First-principles data

With the Bethe-Salpeter equation for an X-ray absorption spectrum (on r2SCAN's bands), we obtain for B3F10NO in P1, triclinic a BSE absorption cross-section at the first O K-edge peak of 10.04 Mb.